Calculated properties

Crystal; Symmetry; Case; Functional; Remark; Result
GaY3C; Pm-3m; -; r2SCAN; -; "reflectance (450 nm) 54 %; reflectance (550 nm) 45 %; reflectance (633 nm) 45 %; reflectance (650 nm) 46 %"
ordered Ba0.5Sr0.25Ca0.25S; P2/m; -; r2SCAN+rVV10 and r2SCAN; -; "hole Frohlich coupling 2.50; hole polaron binding 90 meV; hole polaron mass 1.3 m_e; mean longitudinal polar phonon 35 meV"
BeCdTe2; I-42d; substitutional F on the Te site (FTe), defect formation energy minimized over growth conditions; r2SCAN+rVV10 with HSE06 band edges; -; "formation energy with Fermi level at valence band top (charge +1) 1.34 eV; formation energy with Fermi level at valence band top (charge 0) 2.66 eV; formation energy with Fermi level at valence band top (charge -1) 3.52 eV; formation energy with Fermi level at valence band top (charge -2) 6.33 eV; formation energy with Fermi level at valence band top (charge -3) 8.59 eV"
Ir5NiFe4; C2/m; -; r2SCAN; -; "sizes of spin moments (with spin-orbit coupling, Fe) 3.09 μB; sizes of spin moments (with spin-orbit coupling, Ni) 0.74 μB"
Fe6ZrGe4; R-3m; -; r2SCAN; -; "shear modulus 61 GPa; Young's modulus 161 GPa"
FeMnNaS3; P2_1/m; -; r2SCAN; -; "plasma frequency 1.53 eV; rms Fermi velocity 3.06 ×10⁵ m/s; resistivity times mean free path 64.7 ×10⁻¹⁶ Ω m²; lowest plasma frequency 0.24 eV; highest plasma frequency 2.57 eV; resistivity times mean free path along best axis 23.0 ×10⁻¹⁶ Ω m²"
Ir2USi2; P4/nmm; -; r2SCAN; -; "electrons per atom (filled shells, U 6d) 2.8; band centre from the Fermi level (filled shells, U 6d) -3.41 eV; electrons per atom (filled shells, U 5f) 2.9; band centre from the Fermi level (filled shells, U 5f) -0.71 eV; electrons per atom (filled shells, Ir 5d) 8.0; band centre from the Fermi level (filled shells, Ir 5d) -3.63 eV"
La3Pt2Ag2Ge4; Immm; -; r2SCAN; metallic, and in good metals electrons carry most of the heat; "bulk over shear modulus 2.61; longitudinal sound speed 4.04 km/s; transverse sound speed 2.03 km/s; mean sound speed 2.28 km/s; Debye temperature 242 K; minimum lattice thermal conductivity 0.57 W/(m K)"
RhZn3Cs2F12; R-3m; -; HSE06; -; computed least direct gap 1.24 eV
C9H13NO2S; P2_1; -; HSE06; -; computed band gap 5.03 eV
ordered Rb0.25K0.5Na0.25I; P2/m; -; PBEsol; -; "lowest optical phonon at the zone centre (negative if imaginary) 27.78 cm⁻¹; mean electronic relative permittivity 3.044; long-wavelength refractive index (mean over directions) 1.745"
MnCoSe2; P-4m2; -; r2SCAN+U+rVV10 and HSE06; -; highest polar longitudinal frequency 256 cm-1
V4ZnC2As; P-6m2; -; r2SCAN; -; "permittivity at 633 nm (ε1) -0.46; permittivity at 633 nm (ε2) 20"
AlAs0.6875P0.3125/GaAs0.75P0.25 heterojunction on a (001) GaAs substrate; -; -; HSE06 + SOC; -; "electron barrier from the first layer into the second 0.196 eV; hole barrier from the first layer into the second -0.619 eV; computed first layer's gap 1.930 eV; computed second layer's gap 1.506 eV"
V4C2GaSn; P-6m2; -; SCAN; -; density of states within about 0.2 eV of the Fermi level 0.607 states/eV per atom
Ba2Gd2O5; P4mm; -; HSE06; -; computed least direct gap 3.90 eV
Bi2Ba6Te3O18; Immm; -; r2SCAN; -; "electrons per atom (filled shells, Ba 5p) 5.9; band centre from the valence band top (filled shells, Ba 5p) -11.38 eV; electrons per atom (filled shells, Bi 6s) 1.7; band centre from the valence band top (filled shells, Bi 6s) -7.82 eV; electrons per atom (filled shells, Bi 6p) 1.2; band centre from the valence band top (filled shells, Bi 6p) -4.91 eV"
Li2O2; C2/m; -; r2SCAN; -; "hole mass (at 14° from the normal to the ab plane) 1.4 m_e; hole mass (along b) 3.0 m_e; hole mass (at 14° from a) 17 m_e"
Zn4AgPd; F-43m; -; r2SCAN; -; "absorption of a small sphere in water (400 to 700 nm) 16 μm²/μm³; absorption of a small sphere in water (700 to 1350 nm) 5.8 μm²/μm³"
SnMgY; Pnma; -; r2SCAN; -; "nearest neighbours (Mg–Sn) 2.89 Å; nearest neighbours (Y–Sn) 3.18 Å"
Ga3ZnGe2As3Te; P-3m1; -; r2SCAN+rVV10; -; energy of formation -0.28 eV per atom
AlCu3Ba2Ge4; P-4m2; -; r2SCAN; -; "absorption of a small sphere in water (400 to 700 nm) 15 μm²/μm³; absorption of a small sphere in water (700 to 1350 nm) 8.8 μm²/μm³"
Ag3GeTe4; I-42m; -; r2SCAN+rVV10; -; mean interband ε2 from 800 to 2500 nm 7.7
ZnVGd2As2O2; P-4m2; -; r2SCAN; -; energy of formation -1.99 eV per atom
Pt6HfCr; P4/mmm; -; PBEsol; -; energy of formation -0.64 eV per atom
cubic TbZn (110) deposited on trigonal GeO2 (10-11); -; -; r2SCAN+rVV10; this method failed a lab check: work of separation; work of separation 2.69 J/m²
Bi2RhLa; P4/nmm; -; r2SCAN+rVV10; the magnetic order is undecided; "largest atomic moment 0.42 μB; magnetisation 0.05 T; size of the spin polarisation at Fermi level 7 %; lead of parallel spins over the best other order 1 meV per magnetic atom"
Ag2Bi2O2SeS; P4mm; -; r2SCAN; -; "electron Frohlich coupling 1.11; electron polaron binding 31 meV; electron polaron mass 0.29 m_e; hole Frohlich coupling 1.82; hole polaron binding 52 meV; hole polaron mass 0.81 m_e"
V2S3; P21/m; (10-1) surface, ending in S over S and V; r2SCAN; -; tensile surface stress averaged over directions 0.8 N/m
Li2Cr2O7·2H2O; Cc; -; r2SCAN; -; energy of formation -1.64 eV per atom
HfO2; Pca21; Ti on Hf's site next to Zr on Hf's site; HSE06; the host may rearrange around Ti_Hf(+2); binding energy (positive if they attract) (Fermi level at the host's own trapped hole's level) 0.00 eV
TaTl2FrO4; I-42m; -; PBEsol; -; hole mass (harmonic mean over directions) 0.754 m_e